DFT results

Co₂Ge₂Nd (I4/mmm, no. 139)
functional: r2SCAN meta-GGA
remark: With all its spins parallel, the crystal lies 32 meV per spin above this order in r2SCAN, which is far less than in the model. So its spins don't follow the model, and none of these values can be relied on
Curie–Weiss temperature excluding 4f moments: -276 K